Task: estimate the DFT (r2SCAN) result for InGaAlSb3 (C2221).
Answer: enthalpy of formation -0.24 eV atom⁻¹

Q: What does SevenNet-0 (machine-learned potential) give for orthorhombic Ni₂Co₂PtHf (Imm2, #44) (superlattice with a 1 + 1 repeat)?
A: The enthalpy of formation is -0.46 eV atom⁻¹.

Q: What does DFT (r2SCAN) give for Zr4TiGa3 (Pmm2)?
A: The enthalpy of formation is -0.48 eV atom⁻¹.

Q: What does DFT (r2SCAN) give for scheelite-type ScLiF₄?
A: The enthalpy of formation is -3.91 eV atom⁻¹.